Simulation summary

wolframite-type scandium niobate in P2/c by DFT-r2SCAN → V_avg (vs. Li, lower cutoff 0.05 V) 0.94 V, specific capacity Q for Li at potentials ≥ 0.05 V 664 mAh/g, volume expansion on discharge to 0.05 V vs. Li metal 52 %